When tetragonal Ba<sub>2</sub>Ag<sub>4</sub>InGe<sub>3</sub> (P-4m2, #115) is calculated with PET-OMAD-S (machine-learned potential), the volume of the unit cell (Z = 1) is 230.3 Å³.
We ran r²SCAN+rVV10 on cubic Na<sub>3</sub>CaCl<sub>3</sub> (Pm-3m, #221) and found that its unit-cell volume (7 atoms) is 185.4 Å³.
When Ba3NaMg4 (P4/mmm) is calculated with r2SCAN meta-GGA, the cell volume is 308.7 Å³ and the number of formula units Z is 1.
When monoclinic Cu<sub>2</sub>MnSiSSe<sub>3</sub> (Cm, #8) is calculated with PET-OMat-S (machine-learned potential), the unit cell volume (Z = 2) is 337.6 Å³.